First-principles data

* Ba3SiO in R-3: r2SCAN unit cell volume (hexagonal axes, 30 atoms) 1010 Å³
* GeTi3O8 in C222, orthorhombic: PBEsol cell volume 268.8 Å³, number of atoms in the cell 24, volume per atom 11.20 Å³
* Ag3Au2Sb in P-62m, hexagonal: r2SCAN+rVV10 volume of the conventional unit cell 109.6 Å³, number of formula units Z 1
* otavite (CdCO3) in R-3c: PBEsol unit cell volume (hexagonal axes) 344.7 Å³, number of atoms in the cell 30
* Pb4Cd2O4Br3Cl in P1, triclinic: r2SCAN+rVV10 unit-cell volume 315.3 Å³, number of formula units Z 1
* Pd5SnGe in P4/mmm, tetragonal: r2SCAN conventional cell volume (7 atoms) 112.7 Å³, volume per atom 16.10 Å³
* MoNiAl2 in Fm-3m: PBE unit-cell volume 219.9 Å³, number of formula units Z 4
* NbCo2 in P63/mmc, hexagonal: PET-OMat-S (machine-learned potential) unit cell volume 152.0 Å³, number of atoms in the cell 12, volume per atom 12.67 Å³